Calculated properties

| Compound | Space group | Method | Result |
|---|---|---|---|
| Nb₃ScC₄ | Pm-3m, no. 221 | r2SCAN meta-GGA | shear modulus of elasticity 206 GPa; modulus of elasticity in tension 497 GPa |
| Al₄NiSr | Pmma, no. 51 | r2SCAN meta-GGA | shear modulus of elasticity 49.8 GPa; modulus of elasticity in tension 116 GPa; Poisson ratio 0.17; density 3.69 g cm⁻³; bulk modulus 53.0 GPa; universal anisotropy 1.1 |
| Zr2PdPt | Pmn21 | r2SCAN meta-GGA | shear modulus of elasticity 42.1 GPa; modulus of elasticity in tension 116 GPa; Poisson ratio 0.38; density 10.5 g cm⁻³; bulk modulus 159 GPa; universal anisotropy 1.1 |
| LiMnO₅As | P-1, no. 2 | r2SCAN+U | shear modulus of elasticity 69.0 GPa; modulus of elasticity in tension 169 GPa; Poisson ratio 0.22; density 4.35 g cm⁻³; bulk modulus 90.6 GPa; universal anisotropy 1.3 |
| CoFeMg₂Ge₂ | Ibam, no. 72 | r2SCAN meta-GGA | shear modulus of elasticity 49.8 GPa; modulus of elasticity in tension 124 GPa; Poisson ratio 0.25; density 5.35 g cm⁻³; bulk modulus 81.7 GPa; universal anisotropy 0.06 |
| CoYB₅O₁₀ | P2₁/c, no. 14 | r2SCAN+U | shear modulus of elasticity 67.3 GPa; modulus of elasticity in tension 178 GPa; Poisson ratio 0.32; density 3.96 g cm⁻³; bulk modulus 159 GPa; universal anisotropy 0.75 |
| Al₇Ag₂La₂Ca | R-3m, no. 166 | r2SCAN meta-GGA | shear modulus of elasticity 45.9 GPa; modulus of elasticity in tension 114 GPa; Poisson ratio 0.24; density 4.78 g cm⁻³; bulk modulus 73.3 GPa; universal anisotropy 0.08 |
| Ag₂GeTeS₂ | Cmc2₁, no. 36 | r2SCAN+rVV10 | shear modulus of elasticity 14 GPa; modulus of elasticity in tension 37 GPa |